DFT results

- CaGeO3 perovskite (space group Pnma), -1.5% biaxial strain in the (100) plane: r²SCAN low-frequency dielectric constant 16.3; vs experiment: CaGeO3 (perovskite, Pnma): static permittivity 25 (approximate, decompressed high-pressure phase, infrared reflectivity)
- TaLuRa2O6 (space group Fm-3m, No. 225): PBE0 low-frequency dielectric constant 32.0
- AgZnIrF6 (space group P-31c): r²SCAN low-frequency dielectric constant 5.8
- Bi2AgSbS6 (space group R3, No. 146): r²SCAN and r²SCAN+rVV10 low-frequency dielectric constant 30.7
- InAgCl4 (space group I-4, No. 82), pressurized to 1.5 GPa: r²SCAN low-frequency dielectric constant 5.8
- NbScO4 (space group C2/c, No. 15): r²SCAN low-frequency dielectric constant 28.5
- ZnKAs (space group P-6m2, No. 187): r²SCAN and r²SCAN+rVV10 low-frequency dielectric constant 11.5
- SnInAlSrO6 (space group R3, No. 146): r²SCAN low-frequency dielectric constant 9.1
- Ga2MgSiN4 (space group I-42m, No. 121): r²SCAN low-frequency dielectric constant 9.0
- Li4Ni3Sn3Sb2O16 (space group Cm): r²SCAN+U, with HSE06's ε∞ low-frequency dielectric constant 9.8
- SnGaCuS4 (space group I-4, No. 82): r²SCANh low-frequency dielectric constant 9.1
- RuAlF6 (space group R-3, No. 148): r²SCAN and HSE06 low-frequency dielectric constant 5.0
- Ruddlesden-Popper CdRb2Cl4: r²SCAN and r²SCAN+rVV10 low-frequency dielectric constant 9.0
- La4Se3SCl4 (space group Pm), +2.4% biaxial strain in the (001) plane, other dimensions held: GGA-PBEsol (remark: doubtful) low-frequency dielectric constant 23.1
- RuCa2O4 (space group Pbca, No. 61): PBEsol+U low-frequency dielectric constant 14.9
- BaCu(CO3)F2 (space group Pbcm): r²SCAN and HSE06 low-frequency dielectric constant 9.7
- Ga2Al4P5As (space group P3m1): GGA-PBEsol low-frequency dielectric constant 11.5
- ordered Mg0.75Zn0.25Se (space group P-43m, No. 215): GGA-PBEsol low-frequency dielectric constant 8.0
- BaSrTe2 (space group R3m): GGA-PBEsol low-frequency dielectric constant 11.6
- Sn2TiBa3O9 (space group P-3m1, No. 164): r²SCAN low-frequency dielectric constant 29.0
- Al2S3 (space group Cmc2_1, No. 36): r²SCAN and r²SCAN+rVV10 low-frequency dielectric constant 9.0
- Pt2ZrMgSb2 (space group I-42d, No. 122): r²SCAN low-frequency dielectric constant 23.0
- CrAsS (space group P2_13, No. 198): r²SCAN and HSE06 low-frequency dielectric constant 13.4
- Mg3Ba3SbAs2H3 (space group R3, No. 146): r²SCAN low-frequency dielectric constant 14.3
- LaAsO4 (space group I41/amd), on the lattice of InAsO4: r²SCAN low-frequency dielectric constant 10.1
- C5H11CoNO7S (space group P2_1, No. 4): r²SCAN+rVV10 and HSE06 low-frequency dielectric constant 4.2
- NbNa7O6 (space group R3, No. 146): GGA-PBEsol low-frequency dielectric constant 13.7
- Zn3Se2Te (space group Imm2, No. 44), ε_biax = +3% in the (001) plane: r²SCAN low-frequency dielectric constant 10.5
- Nb2NaLiO6 (space group Pmm2, No. 25): GGA-PBEsol low-frequency dielectric constant 72.8
- Au3AgLi4O4 (space group C2/m, No. 12): GGA-PBEsol (remark: doubtful) low-frequency dielectric constant 15.2
- CoMnTiGe (space group F-43m, No. 216): r²SCAN low-frequency dielectric constant 56.4
- AuK2CsO2 (space group Pnma, No. 62): r²SCAN low-frequency dielectric constant 8.4